DFT results

## CuF3Fe (No. 14)
PBE+U results
total spin moment per formula unit: 0.00 μB

## Cd2CeRh (No. 63)
r2SCAN meta-GGA results
magnetic moment: 0.00 μB/formula unit

## Cu5Li4NaTe5 (No. 82)
r2SCAN+rVV10 results
magnetic moment: 0.00 μB/formula unit

## GdOPRu (No. 129)
r2SCAN meta-GGA results
total magnetic moment: 0.00 μB per formula unit

## Li5Mg2N3 (No. 160)
r2SCAN meta-GGA results
total magnetic moment: 0.00 μB/formula unit

## MnO6Pb2Ti (No. 225)
PBEsol+U results
remark: not the ground state
total magnetic moment: 3.0 μB/formula unit

## Ag4Al3O8V (No. 166)
r2SCAN meta-GGA results
remark: another spin order may be lower
total magnetic moment: 1.9 μB per formula unit

## Ag2Ge3Ti3 (No. 63)
r2SCAN meta-GGA results
net magnetic moment: 0.00 μB/formula unit

## CeK3O9Ta2 (No. 164)
r2SCAN meta-GGA results
total magnetic moment: 1.00 μB per formula unit

## ClF3 (chlorine trifluoride) (No. 62)
r2SCAN+rVV10 results
total magnetic moment: 0.00 μB per formula unit

## Cl4CuRbTl (No. 11)
r2SCAN+rVV10 results
total magnetic moment: 0.00 μB/formula unit

## PbPdTi (No. 81)
r2SCAN meta-GGA results
magnetic moment: 0.00 μB per formula unit

## TiVO4 (Pnc2)
SCAN results
net magnetic moment: 1.00 μB/formula unit

## Li3FeF6 (R-3)
r2SCAN+U results
total spin moment: 0.00 μB/formula unit

## Mn3S4Tl2 (No. 72)
r2SCAN+rVV10 results
magnetic moment: 0.00 μB per formula unit

## AlCo2Mn (No. 225)
r2SCAN meta-GGA results
total spin moment: 4.14 μB per formula unit

## MnPPd (No. 129)
HSE12s results
total spin moment: 2.94 μB/formula unit

## MnV2O6 (manganese(II) metavanadate) (No. 12)
DFT (PBE) results
magnetic moment per formula unit: 5.00 μB

## CeTaN3 (cerium tantalum nitride) (No. 161)
r2SCAN meta-GGA results
total magnetization per formula unit: 0.00 μ_B

## HfOSe (No. 129)
vdW-DF-cx results
total spin moment per formula unit: 0.00 μB

## Fe7Sn4 (No. 187)
r2SCAN meta-GGA results
remark: another spin order may be lower
total magnetic moment: 17.28 μB per formula unit

## Eu2NiRh (No. 38)
r2SCAN meta-GGA results
net moment per formula unit: 13.74 μB

## Cl6CrLiV (No. 163)
DFT (PBE) results
total spin moment: 6.00 μB/formula unit

## Ag2FeO4Zn (No. 10)
r2SCAN meta-GGA results
remark: the magnetic order is undecided
net magnetic moment: 4.0 μB per formula unit